Crystal, Space group, Functional, Mean atomic volume of the structure optimised with a machine-learned potential and not with DFT [Å^3/atom], Energy of formation ΔEf from a machine-learned interatomic potential at the geometry optimized with that potential rather than DFT [eV atom⁻¹], "MLP-predicted formation energy with respect to competing phases for a structure relaxed by the MLP only, without DFT [meV atom⁻¹]"
CaLaIr2 intermetallic, #63, "a learned potential, on a structure that the potential relaxed and DFT didn't", 23.98, -0.308, 221
SrScZrAs3 (strontium scandium zirconium arsenide), #11, "a learned potential, on a structure that the potential relaxed and DFT didn't", 23.00, -1.359, 23
ScMg3N (scandium magnesium nitride), #129, "a learned potential, on a structure that the potential relaxed and DFT didn't", 17.94, -0.794, 56